Simulation summary

Formula, Symmetry, Case, Theory, Remark, Result
Sn3SeS3, P21/m, holes, r2SCAN + spin-orbit coupling, "The undoped crystal's own electrons and holes change the coefficient by 10 μV/K or more up to 10¹⁹ per cm³ at 300 K, up to 10²⁰ at 600 K and up to 10²⁰ at 900 K, and the second set's often at heavier doping and lower temperature too. Those values, of which some even have their sign reversed, hang on the overlap, and on giving electrons and holes the same relaxation time. r2SCAN can close a real gap. HSE06 gives these bands a gap of 0.20 eV", "Seebeck coefficient (1e+18 cm⁻³ doping, 300 K) 42 μV K⁻¹; Seebeck coefficient (1e+19 cm⁻³ doping, 300 K) 78 μV K⁻¹; Seebeck coefficient (1e+20 cm⁻³ doping, 300 K) 56 μV K⁻¹; Seebeck coefficient (1e+21 cm⁻³ doping, 300 K) 13 μV K⁻¹"
tetragonal In2AgSbTe2, I-4m2, conduction-band electrons, HSE06 + spin-orbit coupling, -, "Seebeck coefficient (1e+18 cm⁻³ doping, 300 K) -124 μV K⁻¹; Seebeck coefficient (1e+19 cm⁻³ doping, 300 K) -44 μV K⁻¹"
monoclinic Sr2CaB2O6, C2/m, holes in the valence band, HSE06 + spin-orbit coupling, -, "Seebeck coefficient (1e+18 cm⁻³ doping, 300 K) 640 μV K⁻¹; Seebeck coefficient (1e+19 cm⁻³ doping, 300 K) 442 μV K⁻¹; Seebeck coefficient (1e+20 cm⁻³ doping, 300 K) 244 μV K⁻¹; Seebeck coefficient (1e+21 cm⁻³ doping, 300 K) 73 μV K⁻¹"
rhombohedral BiSiSe3, R-3, holes in the valence band, HSE06 + spin-orbit coupling, -, "Seebeck coefficient (1e+18 cm⁻³ doping, 300 K) 397 μV K⁻¹; Seebeck coefficient (1e+19 cm⁻³ doping, 300 K) 210 μV K⁻¹; Seebeck coefficient (1e+20 cm⁻³ doping, 300 K) 78 μV K⁻¹; Seebeck coefficient (1e+21 cm⁻³ doping, 300 K) 27 μV K⁻¹"
monoclinic AgBO2, C2/c, conduction-band electrons, r2SCAN + spin-orbit coupling, -, "Seebeck coefficient (1e+18 cm⁻³ doping, 300 K) -471 μV K⁻¹; Seebeck coefficient (1e+19 cm⁻³ doping, 300 K) -276 μV K⁻¹; Seebeck coefficient (1e+20 cm⁻³ doping, 300 K) -109 μV K⁻¹; Seebeck coefficient (1e+21 cm⁻³ doping, 300 K) -28 μV K⁻¹"
monoclinic MoCa2O5, C2, conduction-band electrons, r2SCAN + spin-orbit coupling, "The electrons are so heavy that they may hop rather than move in bands, which the calculation assumes", "Seebeck coefficient (1e+18 cm⁻³ doping, 300 K) -759 μV K⁻¹; Seebeck coefficient (1e+19 cm⁻³ doping, 300 K) -561 μV K⁻¹; Seebeck coefficient (1e+20 cm⁻³ doping, 300 K) -366 μV K⁻¹; Seebeck coefficient (1e+21 cm⁻³ doping, 300 K) -190 μV K⁻¹"
pyrite-type SiAs2, -, holes in the valence band, HSE06 + spin-orbit coupling, -, "Seebeck coefficient (1e+18 cm⁻³ doping, 300 K) 6 μV K⁻¹; Seebeck coefficient (1e+19 cm⁻³ doping, 300 K) 6 μV K⁻¹; Seebeck coefficient (1e+20 cm⁻³ doping, 300 K) 6 μV K⁻¹; Seebeck coefficient (1e+21 cm⁻³ doping, 300 K) 3 μV K⁻¹"
monoclinic Al10Si2O19, Pm, conduction-band electrons, r2SCAN + spin-orbit coupling, -, "Seebeck coefficient (1e+18 cm⁻³ doping, 300 K) -436 μV K⁻¹; Seebeck coefficient (1e+19 cm⁻³ doping, 300 K) -243 μV K⁻¹; Seebeck coefficient (1e+20 cm⁻³ doping, 300 K) -83 μV K⁻¹"
trigonal Mo2TeSe2S, P3m1, holes in the valence band, HSE06 + spin-orbit coupling, -, "Seebeck coefficient (1e+20 cm⁻³ doping, 300 K) 18 μV K⁻¹; Seebeck coefficient (1e+21 cm⁻³ doping, 300 K) 26 μV K⁻¹"
elpasolite LaNaCs2Cl6, -, holes in the valence band, r2SCAN + spin-orbit coupling, -, "Seebeck coefficient (1e+18 cm⁻³ doping, 300 K) 752 μV K⁻¹; Seebeck coefficient (1e+19 cm⁻³ doping, 300 K) 554 μV K⁻¹; Seebeck coefficient (1e+20 cm⁻³ doping, 300 K) 357 μV K⁻¹; Seebeck coefficient (1e+21 cm⁻³ doping, 300 K) 164 μV K⁻¹"
trigonal MoW2Te4Se2, P3m1, holes in the valence band, HSE06 + spin-orbit coupling, -, "Seebeck coefficient (1e+18 cm⁻³ doping, 300 K) 415 μV K⁻¹; Seebeck coefficient (1e+19 cm⁻³ doping, 300 K) 218 μV K⁻¹; Seebeck coefficient (1e+20 cm⁻³ doping, 300 K) 48 μV K⁻¹"
orthorhombic TiAg2BaS4, I222, holes in the valence band, HSE06 + spin-orbit coupling, -, "Seebeck coefficient (1e+18 cm⁻³ doping, 300 K) 373 μV K⁻¹; Seebeck coefficient (1e+19 cm⁻³ doping, 300 K) 185 μV K⁻¹; Seebeck coefficient (1e+20 cm⁻³ doping, 300 K) 56 μV K⁻¹"
monoclinic LiKSi2O5, P21, conduction-band electrons, r2SCAN + spin-orbit coupling, -, "Seebeck coefficient (1e+18 cm⁻³ doping, 300 K) -406 μV K⁻¹; Seebeck coefficient (1e+19 cm⁻³ doping, 300 K) -215 μV K⁻¹; Seebeck coefficient (1e+20 cm⁻³ doping, 300 K) -69 μV K⁻¹"
hexagonal CdLiBO3, P-6, holes in the valence band, HSE06 + spin-orbit coupling, -, "Seebeck coefficient (1e+18 cm⁻³ doping, 300 K) 582 μV K⁻¹; Seebeck coefficient (1e+19 cm⁻³ doping, 300 K) 384 μV K⁻¹; Seebeck coefficient (1e+20 cm⁻³ doping, 300 K) 196 μV K⁻¹; Seebeck coefficient (1e+21 cm⁻³ doping, 300 K) 55 μV K⁻¹"
Ba3Bi2O6, I4/mmm, electrons, r2SCAN + spin-orbit coupling, "The undoped crystal's own electrons and holes change the coefficient by 10 μV/K or more up to 10¹⁸ per cm³ at 600 K and up to 10¹⁹ at 900 K, and the second set's often at heavier doping and lower temperature too. Those values, of which some even have their sign reversed, hang on the gap, and on giving electrons and holes the same relaxation time. r2SCAN usually makes a gap too narrow. HSE06 gives these bands a gap of 1.00 eV", "Seebeck coefficient (1e+18 cm⁻³ doping, 300 K) -615 μV K⁻¹; Seebeck coefficient (1e+19 cm⁻³ doping, 300 K) -417 μV K⁻¹; Seebeck coefficient (1e+20 cm⁻³ doping, 300 K) -222 μV K⁻¹; Seebeck coefficient (1e+21 cm⁻³ doping, 300 K) -44 μV K⁻¹"
orthorhombic InYBa2Te5, Cmc21, holes in the valence band, HSE06 + spin-orbit coupling, -, "Seebeck coefficient (1e+18 cm⁻³ doping, 300 K) 440 μV K⁻¹; Seebeck coefficient (1e+19 cm⁻³ doping, 300 K) 254 μV K⁻¹; Seebeck coefficient (1e+20 cm⁻³ doping, 300 K) 114 μV K⁻¹; Seebeck coefficient (1e+21 cm⁻³ doping, 300 K) 21 μV K⁻¹"